Computed values

## tetragonal La$_2$Au$_3$Al$_4$Ge [P$\bar{4}$m2]
r²SCAN results
DOS at the Fermi level (SOC included): 0.36 per eV per atom

## tetragonal Ta$_2$MnCoIr$_2$Zn$_2$ [P$\bar{4}$m2]
r²SCAN results
DOS at the Fermi level (SOC included): 0.31 per eV per atom
cohesive energy including spin-orbit coupling: 5.24 eV atom⁻¹

## RhAuBi2 [P-3m1]
r²SCAN results
DOS at the Fermi level (SOC included): 0.56 per eV per atom

## hexagonal Mg$_3$RhAu$_2$Ga$_3$ [P$\bar{6}$2m]
r²SCAN results
DOS at the Fermi level (SOC included): 0.35 per eV per atom

## hexagonal Re$_2$N [P6$_3$/mmc]
r²SCAN results
DOS at the Fermi level (SOC included): 0.34 per eV per atom

## ReGaGe [I4mm]
r²SCAN results
DOS at the Fermi level (SOC included): 0.006 per eV per atom

## tetragonal Sr$_2$IrPt$_3$Al$_4$ [P$\bar{4}$m2]
r²SCAN results
DOS at the Fermi level (SOC included): 0.39 per eV per atom

## rhombohedral Mg$_2$GeBi [R3m]
r2SCAN+rVV10 results
DOS at the Fermi level (SOC included): 0.28 per eV per atom